First-principles data

crystal	symmetry	method	conventional cell volume (Z = 4) [Å³]
chalcopyrite CdSnP2	I-42d	MACE-MPA-0 (machine-learned potential)	420.3